DFT results

Task: estimate the r2SCAN+rVV10 result for TlC2O2 in C2/m.
Answer: unit cell volume 298.8 Å³, number of formula units Z 4 and volume per atom 14.94 Å³

Q: What does r2SCAN+rVV10 give for Li2TcI6 in P-31m?
A: The unit cell volume is 293.1 Å³ and the number of formula units Z is 1.